Computed values

Calculations on CoGaGeO5 (space group P4/nmm) with r2SCAN+U yield a density of 5.05 g/cm³ and an energy above competing phases of 288 meV/atom.

With DFT-r2SCAN, we obtain for orthorhombic TbFe4Si2 (space group Pnnm) a density of 7.30 g/cm³, an energy above competing phases of 31 meV/atom and a states at Fermi level of 0.44 per eV per atom.

Calculations on orthorhombic Sc4GeTe3 (space group Cmmm) with r2SCAN+rVV10 yield a density of 5.44 g/cm³, an energy above competing phases of 13 meV/atom, a cohesive energy of 4.82 eV/atom and a states at Fermi level of 0.48 per eV per atom.

Calculations on amorphous Al45.1O29.7N25.3 with r2SCAN+rVV10 (remark: a learned potential made the glass) yield a density of 3.110 g/cm³, a Young's modulus of 200 GPa, a mean coordination of the cations of 4.24, a mean bond length of 1.849 Å and a formation energy of -2.30 eV/atom.

With r2SCAN+rVV10, we obtain for amorphous Ti66Hf19Y15 oxide (remark: a learned potential made the glass) a density of 5.338 g/cm³, a Young's modulus of 132.954 GPa, a mean coordination of the cations of 6.103, a mean bond length of 2.053 Å and a formation energy of -3.485 eV/atom.

Calculations on amorphous GeTe3 with r2SCAN+rVV10 (remark: a learned potential made the glass) yield a density of 5.43 g/cm³.

Calculations on monoclinic Ni2P5O16 (space group P2/c) with r2SCAN+U yield a density of 2.98 g/cm³ and a hydrostatic bulk modulus of 45.2 GPa.

Calculations on Cu2Sb-type MnAlGe (space group P4/nmm) with DFT-r2SCAN yield a density of 5.76 g/cm³, an energy above competing phases of 20 meV/atom, a cohesive energy of 3.76 eV/atom and a states at Fermi level of 0.31 per eV per atom. Experiment gives it a density of 5.65 g/cm³ (tetragonal).

Calculations on amorphous Si-Al-O (cation ratio Si:Al = 72:28) with r2SCAN+rVV10 (remark: a learned potential made the glass) yield a density of 2.383 g/cm³, a Young's modulus of 74.742 GPa, a mean coordination of the cations of 4.028, a mean bond length of 1.659 Å and a formation energy of -2.996 eV/atom.

With DFT-r2SCAN, we obtain for rhombohedral YAl3C3 (space group R3m) a density of 3.89 g/cm³, an energy above competing phases of 14 meV/atom and a cohesive energy of 5.81 eV/atom.

Calculations on amorphous Se-Te-P (40 at.% Te and 9 at.% P, balance Se) with r2SCAN+rVV10 (remark: a learned potential made the glass) yield a density of 4.85 g/cm³.

Calculations on orthorhombic BaTe2O6 (space group Cmcm) with r2SCAN+U yield a density of 6.12 g/cm³ and an energy above competing phases of -21 meV/atom.